Within r²SCAN, monoclinic La3Pt7Ga4 in C2/m is found to have an interband ε2 (3 eV) of 14 and an interband ε2 (5 eV) of 7.6. monoclinic NaICl2 in C2/c (+1% biaxial strain in the (001) plane) was studied in r²SCAN, where its lowest optical phonon at the zone centre (negative if imaginary) equals 29.04 cm⁻¹. Within r2SCAN+rVV10 with HSE06 band edges, WSTe/Mo0.5W0.5Te2 bilayer (remark: this method failed a lab check: barrier for holes) is found to have a hole barrier from the lower sheet into the upper of -0.260 eV. cubic RbNa2Si17 in Fd-3m was studied in HSE, where its calculated band gap equals 0.0 eV.